Calculated properties

1. CuCo$_{2}$Nb$_{3}$ (space group P-3m1): MACE-MPA-0 (machine-learned potential) volume of the unit cell (Z = 1) 87.25 Å³